A phosphorus atom occupying a selenium lattice site (PSe) (4-fold site) in Mo<sub>6</sub>BiSe<sub>8</sub> (R-3, No. 148) (sublattice concentration 1/16) was studied in PET-MAD-S 1.6 (machine-learned potential), where its ΔE<sub>sub</sub> equals 0.34 eV.
Within DFT-HSE06, a sulfur atom occupying a nitrogen lattice site (SN) (site 2 of 2) in wurtzite-derived beryllium silicon nitride (sublattice concentration 1/32) is found to have a ΔE<sub>sub</sub> of 5.47 eV.